| crystal | space group | theory | remark | result |
|---|---|---|---|---|
| Ti3NbC4 | Pm-3m | r²SCAN | - | net magnetic moment 0.00 μB/formula unit |
| CdMnCl₄ | C2/m | LDA+U | another spin order may be lower | magnetic moment 5.00 μB per formula unit |
| CaMn4In8 | I4/mmm | r²SCAN | - | net magnetic moment 14.81 μB per formula unit |
| Sr₂CuF₆ | Cmce | r²SCAN | - | magnetic moment per formula unit 1.00 μB |
| V₅CrFe₄ | P4/mmm | r²SCAN | - | total spin moment 2.78 μB per formula unit |
| SrAcO₂I | Cmcm | HSE06 | - | net moment per formula unit 0.00 μB |
| NiFeV₂O₈ | P1 | r²SCAN+U | - | net magnetic moment 0.00 μB/formula unit |
| LiLaTe₂ | P2₁/c | r²SCAN+rVV10 | - | total spin moment 0.00 μB/formula unit |